First-principles data

| Crystal | Space group | Functional | Isotropic shear modulus μ (Hill approximation) [GPa] | E_VRH [GPa] | VRH Poisson's ratio | Longitudinal wave velocity of the polycrystalline aggregate [km/s] | vt (polycrystal) [km/s] | Debye temperature (elastic) [K] |
|---|---|---|---|---|---|---|---|---|
| orthorhombic ordered CdSe0.125Te0.875 | Pmm2 | PET-OMat-S+D3(BJ) (machine-learned potential) | 11.86 | 32.43 | 0.367 | 3.138 | 1.439 | 149.2 |